Calculated properties

We ran optB88-vdW on MnTi2S4 (C2/m, no. 12) (at 2 gigapascals) and found that its DOS near E_F (about ±0.2 eV) is 0.641 states/eV per atom, its spin polarization around the Fermi energy is -46.53 % and its maximum atom-resolved spin moment is 2.570 μB.